DFT results

tetragonal LaYV2O6 (space group P4/mmm, tetragonal) by PBE (remark: not the ground state) → cell volume (Z = 1) 115.2 Å³
monoclinic MgZn7O8 (space group Pm, monoclinic) by PET-OMat-S (machine-learned potential) → cell volume 198.2 Å³, number of formula units Z 1, volume per atom 12.39 Å³